Simulation summary

Formula, Space group, System, Functional, Remark, Result
Y₂Te₃, R-3m, Zr substituting for Y (Zr(Y)), r2SCAN+rVV10 with HSE06 band edges, further charges may be stable, emission linewidth at 300 K for hole capture by the 0 charge state 0.23 eV
CaGeO₃, I4₁/a, "Li substituting for Ca (Li(Ca)), site 8c at 0 0 0", r2SCAN with HSE06 band edges, -, "spectral width of the emission at T = 300 K (e⁻ capture, initial q = 0) 0.69 eV"
Sr2NF, Fd-3m, O on N's site, r2SCAN with HSE06 band edges, -, emission linewidth at 300 K for hole capture by the -1 charge state 0.40 eV
MgO, Fm-3m, N on O's site, HSE06 hybrid DFT, -, "spectral width of the emission at T = 300 K (e⁻ capture, initial q = 0) 0.77 eV"
LaMg₂NbN₄, Pmn2₁, La vacancy (V(La)), r2SCAN with HSE06 band edges, further charges may be stable, "spectral width of the emission at T = 300 K (e⁻ capture, initial q = -2) 0.45 eV"
InSb₂S₄Cl, C2/m, "Sn substituting for Sb (Sn(Sb)), site 4i at 0.45 0 0.22", r2SCAN+rVV10 with HSE06 band edges, further charges may be stable, "spectral width of the emission at T = 300 K (e⁻ capture, initial q = 0) 0.39 eV"
alpha-GaN, -, Mn substituting for Ga (Mn(Ga)), HSE06 hybrid DFT, -, emission linewidth at 300 K for hole capture by the -1 charge state 0.49 eV
Al₄SbAs₃, P-43m, O substituting for Sb (O(Sb)), r2SCAN+rVV10 with HSE06 band edges, -, emission linewidth at 300 K for hole capture by the 0 charge state 0.38 eV
SrLaInO4, Pca21, "O vacancy, site 4a at 0.03 0.46 0.78", r2SCAN with HSE06 band edges, further charges may be stable, emission linewidth at 300 K for hole capture by the +1 charge state 0.59 eV
corundum-type In₂O₃, -, substitutional praseodymium on the indium site, r2SCAN with HSE06 band edges, -, "spectral width of the emission at T = 300 K (e⁻ capture, initial q = +1) 0.56 eV"
Al₂Se₃, Cc, "Se antisite on the Al site (Se(Al)), site 4a at 0.03 0.25 0.5", r2SCAN+rVV10 with HSE06 band edges, -, "spectral width of the emission at T = 300 K (e⁻ capture, initial q = 0) 0.41 eV"
BeGeN₂, Pna2₁, Be antisite on the Ge site (Be(Ge)), r2SCAN with HSE06 band edges, further charges may be stable, "spectral width of the emission at T = 300 K (e⁻ capture, initial q = -1) 0.67 eV"
IrF₃, R-3c, S substituting for F (S(F)), r2SCAN with HSE06 band edges, -, emission linewidth at 300 K for hole capture by the -1 charge state 0.25 eV
BiZn₂VO₆, P-1, "vanadium antisite on the Zn site, site 2i at 0.28 0.39 0.67", r2SCAN with HSE06 band edges, -, "spectral width of the emission at T = 300 K (e⁻ capture, initial q = +3) 0.59 eV"
Zr₃O₃N₂, Cmcm, N self-interstitial (Nᵢ), r2SCAN with HSE06 band edges, further charges may be stable, "spectral width of the emission at T = 300 K (e⁻ capture, initial q = 0) 0.67 eV"
ternary skutterudite Ge3Ir2S3, R-3, "Br on S's site, site 18f at 0.03 0.19 0.83", r2SCAN with HSE06 band edges, -, emission linewidth at 300 K for hole capture by the -1 charge state 0.35 eV